{"compound": "Al(001) contact on Si(001) with interfacial Si replaced by Ge", "system": "2D concentration of 1.69×10¹⁴ atoms per cm²", "method": "HSE", "remark": "the contact is strongly strained; an idealized interface; the same calculation in r2SCAN failed its lab check", "energy relative to the main interface site (in place of Si, in the interior of Si) [eV]": 0.18, "energy relative to the main interface site (in place of Si, in the third atomic layer of Si) [eV]": 0.17, "energy relative to the main interface site (in place of Si, in the first atomic layer of Si) [eV]": 0.00}
{"compound": "AgScSeS", "space_group": "No. 160", "method": "r²SCAN", "rms displacement along one axis at 298 K (Ag) [Å]": 0.207, "rms displacement along one axis at 298 K (Sc) [Å]": 0.103, "rms displacement along one axis at 298 K (Se) [Å]": 0.103, "rms displacement along one axis at 298 K (S) [Å]": 0.098}
{"compound": "K2Se2", "space_group": "P-62m", "method": "HSE06 + SOC", "undoped Seebeck coefficient (900 K) [μV/K]": -710}
{"compound": "CuAg₃In", "space_group": "No. 2", "method": "r²SCAN", "states at the Fermi level [per eV per atom]": 0.26}
{"compound": "Sr₃Fe₂ZrO₉", "space_group": "No. 164", "method": "r²SCAN", "mean spins with what they induce (Fe) [μB]": 3.98}
{"compound": "Cu2GaRuO4", "space_group": "P-3m1", "method": "r²SCAN", "mean Bader charge (Cu) [e]": 0.59, "mean Bader charge (Ga) [e]": 1.99, "mean Bader charge (Ru) [e]": 1.49, "mean Bader charge (O) [e]": -1.17}
{"compound": "Cs₄KSnWO₃F₉(101̄) slab", "space_group": "No. 6", "method": "r²SCAN", "surface energy [J/m²]": 0.23}
{"compound": "La₂Pd₄SnGe₃", "space_group": "No. 115", "method": "r²SCAN", "electrons per atom (filled shells, Sn 5s)": 1.3, "band centre from the Fermi level (filled shells, Sn 5s) [eV]": -7.66, "electrons per atom (filled shells, Sn 5p)": 2.6, "band centre from the Fermi level (filled shells, Sn 5p) [eV]": -3.20, "electrons per atom (filled shells, Ge 4s)": 1.4, "band centre from the Fermi level (filled shells, Ge 4s) [eV]": -8.78}
{"compound": "Sr2ZnAsP", "space_group": "Cmc21", "system": "at 300 K", "method": "r²SCAN+rVV10", "median free path (heat carriers) [nm]": 22, "median speed (heat carriers) [km/s]": 2.3, "median lifetime (heat carriers) [ps]": 7.7}
{"compound": "SrRuTaO₆", "space_group": "No. 149", "method": "r²SCAN and HSE06", "elastic constant (C11) [GPa]": 227, "elastic constant (C12) [GPa]": 112, "elastic constant (C13) [GPa]": 63.3, "elastic constant (C33) [GPa]": 106, "elastic constant (C44) [GPa]": 40.5, "elastic constant (C15) [GPa]": 16.4}
{"compound": "RaMn₂Bi₂", "space_group": "No. 139", "method": "DFT-LDA", "density of states within about 0.4 eV of the Fermi level [states/eV per atom]": 0.453, "largest spin moment on one atom [μB]": 3.532}
{"compound": "R-3m KLaS2(10-14) on F-43m AlAs(110)", "method": "r²SCAN+rVV10 with HSE06 band edges", "valence offset (film less substrate) [eV]": -1.20, "conduction offset (film less substrate) [eV]": 0.26}
{"compound": "SnGe₂SiO₈", "space_group": "No. 65", "method": "GGA-PBEsol", "formation energy [eV per atom]": -1.99}
{"compound": "Nb₂CuCS₂", "space_group": "No. 156", "method": "HSE", "lowest optical phonon at the zone centre (negative if imaginary) [cm⁻¹]": 88.64}
{"compound": "SrScZn2Ga2", "space_group": "P-3m1", "system": "on the lattice of SrYZn2Ga2", "method": "r²SCAN", "phonon-limited resistivity at 300 K [μΩ cm]": 30.5}
{"compound": "ferroelectric NaNO₂", "method": "r²SCAN", "electron effective mass [electron masses]": 3.20}
{"compound": "CdAl₄As₄Se", "space_group": "No. 160", "system": "S_As (site 1 of 4), substitution level 1/16", "method": "vdW-DF-cx", "remark": "doubtful: it includes the strain energy of another functional's geometry", "substitution energy [eV]": -0.01}
{"compound": "C₆H₈O₄", "space_group": "No. 2", "method": "r²SCAN+rVV10", "elastic constant (C24) [GPa]": 9.1, "elastic constant (C25) [GPa]": -2.2, "elastic constant (C26) [GPa]": 6.3, "elastic constant (C34) [GPa]": 8.2, "elastic constant (C35) [GPa]": -2.3, "elastic constant (C36) [GPa]": 0.1}
{"compound": "Sr2RhO3", "space_group": "Immm", "method": "r²SCAN shifted to the HSE06 gap", "refractive index at 589 nm (along a)": 2.04, "refractive index at 589 nm (along b)": 1.60, "refractive index at 589 nm (along c)": 2.31}
{"compound": "Ge₃O₄", "space_group": "No. 135", "method": "r²SCAN", "hole mass (in the ab plane) [m_e]": 2.6, "hole mass (along c) [m_e]": 1.6}
{"compound": "Hf2N", "space_group": "Pnnm", "method": "r²SCAN", "unscreened plasma energy of free electrons [eV]": 4.00, "least unscreened plasma energy over polarisations [eV]": 3.31, "sunlight absorbed by an opaque piece [%]": 50, "daylight through a 10 nm film [%]": 37, "mean interband ε2 from 800 to 2500 nm": 22}
{"compound": "BaZrGe2O7", "space_group": "C2", "system": "at 600 K", "method": "r²SCAN", "lattice thermal conductivity (a) [W/(m K)]": 2.3, "lattice thermal conductivity (b) [W/(m K)]": 1.6, "lattice thermal conductivity (c) [W/(m K)]": 2.4}
{"compound": "Ni5Pt3Pd6Al2", "space_group": "C2", "method": "GGA-PBEsol", "volume [Å³ per atom]": 13.2}
{"compound": "Ba2CoNbO6", "space_group": "Fm-3m", "method": "HSE", "formation energy [eV per atom]": -2.61}